When Ni<sub>2</sub>Te<sub>3</sub>O<sub>8</sub> (No. 15) is calculated with r2SCAN+U, the total magnetic moment is 0.00 μB/formula unit.
We ran r²SCAN on CsSc(CO₃)₂ (R3̄m) and found that its total magnetic moment is 0.00 μB/formula unit.
When Be<sub>2</sub>MgSe<sub>3</sub> (No. 9) is calculated with r²SCAN, the total magnetic moment is 0.00 μB/formula unit.
When Bi2GeS4 (R-3m) is calculated with rev-vdW-DF2, the total magnetic moment is 0.00 μB/formula unit.
When LaPb<sub>4</sub>CsF<sub>12</sub> (No. 12) is calculated with r²SCAN, the total magnetic moment is 0.00 μB/formula unit.
We ran PBEsol on TiWO4 (C2/m) and found that its total magnetic moment is 0.00 μB/formula unit.
We ran r2SCANh on BaSrVWO6 (R-3) and found that its total magnetic moment is 0.00 μB/formula unit.
When Ir<sub>3</sub>Si<sub>4</sub> (No. 62) is calculated with r²SCAN, the total magnetic moment is 0.00 μB/formula unit.